With HSE06, we obtain for hausmannite (manganese(II,III) oxide) (remark: in its own antiferromagnetic order) a total spin moment per formula unit of 0.00 μB.
With r²SCAN, we obtain for Ta2NbRu3 in Pmma a magnetic moment per formula unit of 0.00 μB.
With r2SCAN+rVV10, we obtain for Cu2GeI4 in R-3m a net magnetic moment of 0.00 μB per formula unit.
Calculations on LiNiRhF6 in P42nm with r²SCAN (remark: other calculations of this phase find no net moment) yield a total magnetic moment of 2.00 μB per formula unit.
With r²SCAN, we obtain for zirconium diphosphide (ZrP2) in Pnma a magnetic moment of 0.00 μB per formula unit.
Calculations on Ti4Mn3Fe5 in P-3m1 with r²SCAN yield a total magnetic moment per formula unit of 7.8 μB.
Calculations on CuMnVO4 in Cmcm with GGA-PBE yield a net magnetic moment of 0.00 μB/formula unit.
With r²SCAN, we obtain for tetragonal iron disilicide (remark: the magnetic order is undecided) a magnetic moment per formula unit of 0.15 μB.
With HSE06, we obtain for CaFeO(PO4) in C2/c a net magnetic moment of 0.00 μB/formula unit.
With rVV10, we obtain for Ti2MnSe6 in C2/m a magnetic moment of 2.8 μB per formula unit.
Calculations on Ge4Te3S in R3m with vdW-DF-cx yield a total spin moment of 0.00 μB per formula unit.
Calculations on anti-ReO3 copper nitride with r2SCANh yield a net moment of 0.00 μB/formula unit.
Calculations on ScCr6Te8 in P-3m1 with r2SCAN+rVV10 yield a net magnetic moment of 23.00 μB/formula unit.
Calculations on PuRhGa in P-62m with HSE06 (remark: not the ground state) yield a total magnetic moment per formula unit of 5.27 μB.
Calculations on WCo4Al5 in P4/mmm with HISS (remark: another spin order may be lower) yield a M_tot of 2.95 μB per formula unit.
Calculations on Zr2WN4 in P63/mmc with r²SCAN (remark: the magnetic order is undecided) yield a M_tot of 0.00 μB per formula unit.
With r²SCAN, we obtain for Cu2ZnIn2S5 in Cm a total magnetic moment per formula unit of 0.00 μB.
Calculations on L21 Ni2VGa with r2SCANh yield a total magnetic moment of 0.74 μB/formula unit.
Calculations on Mn4Co5 in I4/mmm with optB88-vdW (remark: another spin order may be lower) yield a net magnetic moment of 20.32 μB per formula unit.
Calculations on Na10TaGaP6 in P21 with r²SCAN yield a total magnetic moment per formula unit of 0.00 μB.
With r2SCAN+rVV10, we obtain for YBi3Se6 in R-3 a total magnetic moment of 0.00 μB/formula unit.
With revPBE, we obtain for LiFeNbO4 in Imma (remark: another spin order may be lower) a total magnetic moment of 4.00 μB/formula unit.
With GGA-PBEsol, we obtain for Mn2FeGaN in P4/mmm (remark: doubtful: it relaxed to a cell whose proportions differ from the given one's by over 8%; another spin order may be lower) a total spin moment per formula unit of 2.51 μB.
Calculations on Cs3Sc8Zr3Se16 in R3m with GGA-PBEsol yield a net moment per formula unit of 0.00 μB.